Simulation summary

Within PBEsol, a thin film exposing the (10-10) face of Mg₃La₃PdIn₂ (slab thickness of about 13 Å, indexed in the ordered cell, In atoms nearest the surface replaced with Al) is found to have a density of states within about 0.2 eV of the Fermi energy of 1.117 states/eV per atom.
EuNi₅ [P6/mmm] was studied in r2SCAN, where its unscreened plasma energy of the conduction electrons equals 4.09 eV, its minimum Drude plasma frequency over polarization directions equals 3.87 eV, its −ε′/ε″ (633 nm) equals 0.29, its solar absorptance of an opaque sample equals 36 %, its visible light transmittance of a 10 nm film equals 22 % and its mean imaginary part of the interband dielectric function from 800 to 2500 nm equals 38.
Ru₅Sn₂Si [Fmmm] (lattice parameters set to Fe₅Sn₂Si values) was studied in HSE06, where its density of states within about 0.4 eV of the Fermi energy equals 0.207 states/eV per atom.
Within r2SCAN, MgAu2Bi [P4/mmm] is found to have an energy width ΔE of the hyperbolic window of 0.00 eV and a mean imaginary part of the interband dielectric function from 800 to 2500 nm of 25.
Within r²SCAN+U+rVV10, FeAsO₃(SO₄) [P-3] is found to have an exfoliation energy normalised by in-plane area of 18.3 meV/Å².
Within r2SCAN, ScZrRuIn [P4mm] is found to have a NN Sc–Ru separation of 2.77 Å, a NN Zr–Ru separation of 2.81 Å and a NN Sc–In separation of 3.11 Å.
CoPt₅ [C2/m] was studied in r²SCAN + spin-orbit coupling, where its magnetic anisotropy energy density equals 3.83 MJ/m³, its magnetic anisotropy energy (MAE) equals 2.1 meV per magnetic atom, its magnetic anisotropy field HK equals 20 T, its dimensionless magnetic hardness (κ) equals 4.48, its upper limit of the energy product equals 48 kJ/m³ and its spin part of the magnetisation equals 0.49 T.
the (010) Cu₂ZnSiSeS₃ surface [Cm] (CuS termination above ZnSiSeS) was studied in r2SCAN, where its calculated band gap at the surface equals 1.44 eV.
MgIrF₆ [R-3] was studied in r2SCAN, where its average QTAIM atomic volume of Mg equals 4.5 Å3, its average QTAIM atomic volume of Ir equals 12.0 Å3 and its average QTAIM atomic volume of F equals 13.9 Å3.
Ba₃Ga₂Pb₂ [Immm] was studied in r2SCAN, where its real part of the relative permittivity at 633 nm equals 6.9 and its imaginary part of the relative permittivity at 633 nm equals 22.
Within r²SCAN+U and HSE06, TiV₇O₁₂ [P1] is found to have a maximum longitudinal piezoelectric coefficient e33* of 1.33 C/m2, a maximum longitudinal piezoelectric strain constant of 6.1 pC/N, a max. shear d coefficient of 14.2 pC/N, an unsigned hydrostatic piezo coefficient dh of 2.2 pC/N, a max. longitudinal piezo voltage constant g of 28.0 mV m/N and a max. thickness-mode k² of 1.9 %.
Ca₃MgF₈ [Pm-3m] was studied in HLE16, where its directionally averaged hole effective mass (harmonic mean) equals 2.557 m₀.
Within r2SCAN, FeIr [Pnma] is found to have an absolute local spin moment on Fe including SOC of 2.99 μ_B.
SrAu₁₁Ge [C2/m] was studied in r2SCAN, where its imaginary part of the interband dielectric function at 3 eV equals 9.0 and its imaginary part of the interband dielectric function at 5 eV equals 5.2.
RhBO3 [R-3c] was studied in HSE06, where its calculated band gap equals 3.14 eV.
Ce4CI2Br3 [C2/m] was studied in HSE06, where its size of the largest magnetic moment inside any cerium atomic sphere equals 1.03 μ_B.
Within r²SCAN + spin-orbit coupling, hole transport in AgZnPS₄ [I-4] is found to have a Seebeck coefficient α for a doping density of 1e+18/cm³ at 300 K of 596 μV/K, a Seebeck coefficient α for a doping density of 1e+19/cm³ at 300 K of 399 μV/K, a Seebeck coefficient α for a doping density of 1e+20/cm³ at 300 K of 216 μV/K and a Seebeck coefficient α for a doping density of 1e+21/cm³ at 300 K of 101 μV/K.
Within r²SCAN+rVV10, ScAlPo₃ [Ama2] is found to have an atomic volume of 35.7 Å³ per atom.
Holes in Ag2SnGeS4 [Pmn21] was studied in r²SCAN + spin-orbit coupling, where its Seebeck coefficient α for a doping density of 1e+18/cm³ at 900 K equals 713 μV/K, its Seebeck coefficient α for a doping density of 1e+19/cm³ at 900 K equals 514 μV/K, its Seebeck coefficient α for a doping density of 1e+20/cm³ at 900 K equals 317 μV/K and its Seebeck coefficient α for a doping density of 1e+21/cm³ at 900 K equals 127 μV/K.
Ba₂AgHfS₅ [Cmc2₁] was studied in r²SCAN+rVV10, where its ωp equals 1.35 eV, its root mean square (RMS) electron velocity on the Fermi surface equals 2.38 ×10⁵ m/s, its figure of merit ρ0λ equals 69.0 ×10⁻¹⁶ Ω m², its min. plasma freq. equals 0.36 eV, its maximum plasma frequency equals 2.04 eV and its ρ × λ (best axis) equals 32.7 ×10⁻¹⁶ Ω m².
Within r²SCAN + spin-orbit coupling, As2Te2S [R-3m] (remark: The undoped crystal's own electrons and holes change the coefficient by 10 μV/K or more up to 10¹⁸ per cm³ at 600 K and up to 10¹⁹ at 900 K, and the second set's often at heavier doping and lower temperature too. Those values hang on the gap, and on giving electrons and holes the same relaxation time. r2SCAN usually makes a gap too narrow. HSE06 gives these bands a gap of 0.81 eV) is found to have an undoped Seebeck coefficient at 600 K in the density-of-states scattering model of -456 μV/K and an undoped Seebeck coefficient at 900 K in the density-of-states scattering model of -296 μV/K.
Within a hydrogen-like model (on r²SCAN's band mass), Na on Cd's site in HgCd2O3 [R-3m] (remark: a hydrogen-like estimate) is found to have a deepest defect level measured from the nearest band edge of 0.15 eV and a dopant acceptor ionisation energy from the valence-band edge of 0.15 eV.
Within r2SCAN, Hf₅Si₃ in contact with Si(111) is found to have an interface energy per unit area of 1.06 J m⁻².
Mo3NiB3 [Cmcm] was studied in r2SCAN, where its single-crystal elastic constant C11 equals 543 GPa, its single-crystal elastic constant C12 equals 230 GPa, its single-crystal elastic constant C13 equals 201 GPa, its single-crystal elastic constant C22 equals 554 GPa, its single-crystal elastic constant C23 equals 163 GPa and its single-crystal elastic constant C33 equals 586 GPa.
Within r²SCAN+rVV10, NpHfS₄ [C2/m] is found to have an electron effective mass along a direction 5° from [001] of 2.6 m₀, an effective electron mass in the b direction of 4.1 m₀ and an effective mass of conduction electrons along a direction inclined 5° to the reciprocal lattice vector a* of 9.7 m₀.
a Fm-3m Ir(111)/I4/mcm Co₂B(101) stack, coincidence cell 2 was studied in r²SCAN+rVV10, where its separation work equals 5.16 J m⁻², its shortest interatomic distance across the interface equals 2.11 Å and its contact potential difference (CPD) equals 1.03 eV.
Zr in contact with GaP(001) was studied in r²SCAN with HSE06 band edges (remark: this method failed a lab check: a barrier's change between two contacts on one III–V crystal; this method failed a lab check: a barrier's change between two nitrides or other such compounds on Si or Ge), where its n-SBH equals 0.87 eV and its p-SBH equals 1.37 eV.
MoNbSeTe₃ [P3m1] was studied in SOGGA, where its density of states within about 0.4 eV of the Fermi energy equals 0.524 states/eV per atom, its degree of spin polarisation around EF equals -1.70 % and its largest on-site spin moment equals 0.162 μ_B.
BaMg₃Ga₂ [Immm] was studied in r2SCAN, where its ΔHf equals -0.31 eV per atom.
Within rigid-ion Morse (force field), Gd₂Si₂O₇ [C2/m] ((100) in-plane biaxial strain of +0.75%) is found to have a lowest optical-branch frequency at the BZ center (negative for an imaginary mode) of 92.25 cm^-1.
the (110) Ca₃Bi₂O₇ surface [Cmc2₁] (O termination above Ca (out of CaO) and O) was studied in r2SCAN, where its out-of-plane displacement of outer oxygen atoms (positive away from the slab centre) equals -0.58 Å.
M'-fergusonite ErTaO₄ was studied in r2SCAN, where its mean polar LO phonon energy equals 70 meV.